Simulation summary

Formula	Symmetry	System	Functional	Result
trigonal indium aluminum molybdenum oxide (InAlMoO$_{6}$)	P321, no. 150	-	r2SCAN+U	mass per unit volume 5.69 g/cm^3
hexagonal TiNiGa intermetallic	P6$_{3}$/mmc, no. 194	-	r2SCAN	mass per unit volume 7.13 g/cm^3; formation energy ΔE$_{cp}$ relative to the most competing phases 36 meV per atom; E$_{coh}$ 4.60 eV/atom; electronic DOS g(E$_{F}$) 0.45 per eV per atom
monoclinic Ca$_{2}$Pt$_{2}$In intermetallic	C2/c, no. 15	-	r2SCAN	mass per unit volume 8.58 g/cm^3; formation energy ΔE$_{cp}$ relative to the most competing phases -34 meV per atom; E$_{coh}$ 4.57 eV/atom; electronic DOS g(E$_{F}$) 0.32 per eV per atom
Re2Zn	P63/mmc	-	r2SCAN	mass per unit volume 16.70 g/cm^3; E$_{coh}$ 5.50 eV/atom; electronic DOS g(E$_{F}$) 0.46 per eV per atom
ScOCl	Pmmn	-	r2SCAN+rVV10	mass per unit volume 2.90 g/cm^3; formation energy ΔE$_{cp}$ relative to the most competing phases 18 meV per atom; E$_{coh}$ 6.12 eV/atom
KNaMg2H6	Pmma	-	PBEsol	mass per unit volume 1.63 g/cm^3
NiHg4	Im-3m	no spin	r2SCAN+rVV10	mass per unit volume 13.06 g/cm^3; E$_{coh}$ 1.59 eV/atom; electronic DOS g(E$_{F}$) 0.266 per eV per atom
Dy2Mg3Ge3	P63/mmc	-	r2SCAN	mass per unit volume 5.70 g/cm^3; formation energy ΔE$_{cp}$ relative to the most competing phases 40 meV per atom; electronic DOS g(E$_{F}$) 0.11 per eV per atom
rhombohedral Li$_{7}$Fe$_{2}$O$_{2}$Cl$_{8}$	R$\bar{3}$m, no. 166	-	r2SCAN+U+rVV10	mass per unit volume 2.65 g/cm^3; formation energy ΔE$_{cp}$ relative to the most competing phases 53 meV per atom; electronic DOS g(E$_{F}$) 0.05 per eV per atom
tetragonal yttrium iridium carbide (YIrC)	P4$_{2}$/mmc, no. 131	-	LDA	mass per unit volume 10.35 g/cm^3; electronic DOS g(E$_{F}$) 0.35 per eV per atom
orthorhombic lanthanum lutetium aluminum oxide (LaLuAl$_{2}$O$_{6}$)	Pmc2$_{1}$, no. 26	-	r2SCAN	mass per unit volume 7.33 g/cm^3; E$_{coh}$ 6.82 eV/atom
NaW3O9	Pmmm	-	r2SCAN+rVV10	mass per unit volume 6.86 g/cm^3; formation energy ΔE$_{cp}$ relative to the most competing phases 82 meV per atom; E$_{coh}$ 6.27 eV/atom; electronic DOS g(E$_{F}$) 0.23 per eV per atom
Rb2PdI4	P4/mmm, no. 123	-	r2SCAN+rVV10	mass per unit volume 4.24 g/cm^3; formation energy ΔE$_{cp}$ relative to the most competing phases 20 meV per atom; E$_{coh}$ 2.78 eV/atom
monoclinic (C$_{4}$H$_{6}$O$_{2}$)(Br$_{2}$)	C2/m, no. 12	-	r2SCAN+D4	mass per unit volume 2.01 g/cm^3; formation energy ΔE$_{cp}$ relative to the most competing phases 277 meV per atom
trigonal LiBeBN$_{2}$	P3m1, no. 156	-	r2SCAN	mass per unit volume 2.72 g/cm^3; formation energy ΔE$_{cp}$ relative to the most competing phases 162 meV per atom; E$_{coh}$ 5.22 eV/atom
CsMg4Bi3	P4/mmm	-	r2SCAN+rVV10	mass per unit volume 5.37 g/cm^3; formation energy ΔE$_{cp}$ relative to the most competing phases -57 meV per atom; E$_{coh}$ 2.45 eV/atom